Computed values

r²SCAN+rVV10 gives C11H11I2N5O4 (C2/c) a cell volume of 1481 Å³ and a number of formula units Z of 4.
r²SCAN predicts that antimony(III,V) oxide (C2) has a unit cell volume (36 atoms) of 553.3 Å³.
SevenNet-0 (machine-learned potential) predicts that O6 Pb1 Sn1 Sr2 (P4/mmm) has a unit-cell volume (10 atoms) of 148.2 Å³.
r²SCAN gives Ca2 Cu1 Mo1 (Pmma) a unit cell volume of 199.3 Å³, a number of formula units Z of 2 and a volume per atom of 24.91 Å³.